a-SiO₂/largely crystalline HfO₂ with a layer of (Lu,Zr)Ox, Lu:Zr = 75:25; DFT-r2SCAN (remark: a learned potential made the glass); threshold shift: -0.255 V; added thickness: 2.543 Å; energy per cation from its crystalline oxide: 0.210 eV
a-SiO₂/largely crystalline HfO₂ with a layer of (Ce,Gd)Ox, Ce:Gd = 50:50; DFT-r2SCAN (remark: a learned potential made the glass); threshold shift: -0.372 V; added thickness: 2.835 Å; energy per cation from its crystalline oxide: 0.133 eV